Calculations on TiTaTe (space group P4/nmm) with r2SCAN+rVV10 yield a cell volume (6 atoms) of 127.0 Å³.
With DFT (LDA), we obtain for CsPt$_2$Se$_3$ (space group R$\bar{3}$m) a volume of the conventional unit cell (hexagonal axes) of 970.5 Å³ and a number of formula units Z of 6.
With DFT-HSE06, we obtain for SrCaLaBiO6 (space group Pc) a volume of the unit cell (Z = 2) of 296.2 Å³.
Calculations on ScZr$_2$CS$_2$ (space group R$\bar{3}$m) with DFT-r2SCAN yield a unit cell volume (hexagonal axes, Z = 3) of 292.5 Å³.
Calculations on Nb$_3$VRu$_2$ (space group Cmmm) with DFT-r2SCAN yield a unit cell volume (12 atoms) of 187.8 Å³ and a volume per atom of 15.65 Å³.
With DFT-r2SCAN, we obtain for Ti$_2$TaSb (space group P4$_2$/mmc) a unit cell volume (Z = 2) of 143.8 Å³.
With r2SCAN+rVV10, we obtain for Ge$_3$BrCl$_5$ (space group C2/m) a cell volume V of 983.2 Å³, a number of formula units Z of 4 and a volume per atom of 27.31 Å³.
Calculations on Nb$_6$V (space group R$\bar{3}$) with DFT-r2SCAN yield a volume of the unit cell (hexagonal axes) of 364.4 Å³, a number of atoms in the cell of 21 and a volume per atom of 17.35 Å³.
With DFT-r2SCAN, we obtain for La$_2$MnRuP$_2$O$_2$ (space group P$\bar{4}$m2) a conventional cell volume of 139.0 Å³ and a number of atoms in the cell of 8.
Calculations on CaZnGe (space group Cmcm) with r2SCAN+rVV10 yield a volume of the conventional unit cell (Z = 4) of 255.5 Å³.
With DFT-PBEsol, we obtain for Mn$_2$ZnS$_3$ (space group C2/c) (remark: not the ground state) a conventional cell volume of 375.1 Å³, a number of atoms in the cell of 24 and a volume per atom of 15.63 Å³.
Calculations on Ge$_3$N$_2$ (space group R3m) with PET-OMat-S (machine-learned potential) yield a conventional cell volume (hexagonal axes, Z = 3) of 212.5 Å³ and a volume per atom of 14.17 Å³.
With r2SCAN+rVV10, we obtain for Ti8Nb (space group I4/mmm) a volume of the conventional unit cell of 311.0 Å³, a number of formula units Z of 2 and a volume per atom of 17.28 Å³.
With r2SCAN+rVV10, we obtain for Tl$_2$Se$_3$ (space group C2/c) a volume of the unit cell of 551.6 Å³ and a number of atoms in the cell of 20.
Calculations on Hf$_2$TiO$_6$ (space group Pbcn) with r2SCAN+U yield a cell volume V (36 atoms) of 412.6 Å³.
With DFT-r2SCAN, we obtain for LiIrZn$_2$ (space group Fm$\bar{3}$m) a unit cell volume (Z = 4) of 213.8 Å³.
Calculations on Ag3Co(CN)6 (space group P-31m) with DFT-r2SCAN yield a unit cell volume of 284.5 Å³ and a number of formula units Z of 1.
With r2SCAN+U, we obtain for KFeP$_2$O$_7$ (space group P2$_1$/c) a conventional cell volume of 584.8 Å³ and a number of formula units Z of 4.
With DFT-r2SCAN, we obtain for ZrCuGa (space group F-43m) a unit cell volume (12 atoms) of 211.3 Å³.
Calculations on Ga2AlP3 (space group Cm) with DFT-PBEsol yield a cell volume of 485.1 Å³, a number of atoms in the cell of 24 and a volume per atom of 20.21 Å³.
Calculations on TaV$_3$Mo$_4$ (space group Pmmm) with DFT-HSE06 yield a unit cell volume of 117.9 Å³ and a number of formula units Z of 1.
Calculations on TlPbAs (space group P-3m1) with DFT-r2SCAN yield a unit cell volume (Z = 2) of 173.1 Å³.
Calculations on MgMn$_4$O$_8$ (space group R$\bar{3}$m) with DFT-PBEsol yield a cell volume V (hexagonal axes, Z = 3) of 402.6 Å³ and a volume per atom of 10.32 Å³.
With DFT-r2SCAN, we obtain for PtAu$_8$Ag$_6$ (space group R$\bar{3}$) a unit cell volume (hexagonal axes, Z = 3) of 795.1 Å³ and a volume per atom of 17.67 Å³.
With DFT-r2SCAN, we obtain for In$_7$GaGe$_7$O$_{24}$(CO$_4$) (space group P1) a unit cell volume (44 atoms) of 544.7 Å³ and a volume per atom of 12.38 Å³.
Calculations on Al$_4$N$_2$AsSb (space group P$\bar{4}$m2) with MS-B86bl yield a unit cell volume of 134.8 Å³, a number of atoms in the cell of 8 and a volume per atom of 16.85 Å³.
Calculations on Li$_3$As (space group P6$_3$/mmc) with rSCAN yield a unit cell volume (8 atoms) of 127.9 Å³.
With EAM (force field), we obtain for TiCo$_3$CuAl (space group Amm2) a unit cell volume of 155.1 Å³, a number of formula units Z of 2 and a volume per atom of 12.93 Å³.
Calculations on GaAsSiSe (space group P3m1) with DFT (LDA) yield a cell volume V (Z = 1) of 90.81 Å³ and a volume per atom of 22.70 Å³.
Calculations on Zr$_2$Ga$_3$ (space group Cmcm) with DFT-PBEsol yield a unit cell volume of 357.7 Å³, a number of formula units Z of 4 and a volume per atom of 17.88 Å³.
With SevenNet-l3i5 (machine-learned potential), we obtain for CoRhPtAl4 (space group C2/m) a unit cell volume (Z = 4) of 403.0 Å³.
Calculations on CaZn(CO3)2 (space group R-3) with DFT-HSE06 yield a unit cell volume (hexagonal axes) of 325.2 Å³ and a number of atoms in the cell of 30.